DFT results

crystal & space group & functional & result \\
\hline
Sc$_{2}$GaC & P6$_{3}$/mmc & HSEsol & volume of the unit cell (Z = 2) 135.2 Å³ \\
Sc$_{3}$GeTe$_{2}$ & C2/c & r2SCAN meta-GGA & volume of the unit cell 576.8 Å³; number of formula units Z 4 \\
Ti3Ni3BeP2 & P-62m & r2SCAN meta-GGA & volume of the unit cell 108.0 Å³; number of formula units Z 1 \\
Nb$_{4}$CN$_{3}$ & Cmm2 & DFT (PBEsol) & volume of the unit cell (16 atoms) 172.6 Å³ \\
SrTi$_{2}$HfO$_{6}$ & P4/mmm & DFT (PBE) & volume of the unit cell (Z = 1) 117.5 Å³ \\
Cs$_{5}$HBr$_{4}$ & I4/m & PET-MAD-S 1.6 (machine-learned potential) & volume of the unit cell 920.2 Å³; number of atoms in the cell 20 \\
NaTiS$_{2}$ & R$\bar{3}$m & revTPSS & volume of the unit cell (hexagonal axes, 12 atoms) 214.6 Å³ \\
Lu3InSe6 & C2/m & r²SCAN+rVV10 & volume of the unit cell (Z = 2) 480.6 Å³ \\
MnTc$_{2}$O$_{8}$ & C2/m & r²SCAN+rVV10 & volume of the unit cell (Z = 2) 310.4 Å³ \\
CoSn(PO$_{4}$)$_{2}$ & P2$_{1}$/m & r²SCAN+U & volume of the unit cell (Z = 2) 285.4 Å³ \\
La$_{2}$Cu$_{2}$Ge$_{2}$NH & P$\bar{4}$m2 & r2SCAN meta-GGA & volume of the unit cell 142.4 Å³; number of formula units Z 1; volume per atom 17.80 Å³ \\
Y$_{2}$SeS & R3m & HISS & volume of the unit cell (hexagonal axes) 269.3 Å³; number of formula units Z 3; volume per atom 22.44 Å³ \\